formula	symmetry	system	method	ρλ figure of merit for basal-plane transport [10⁻¹⁶ Ω m²]	ρ × λ parallel to the c axis [10⁻¹⁶ Ω m²]
IrCu	I4_1/amd	same cell size and shape as IrRh	PBEsol	8.566	10.85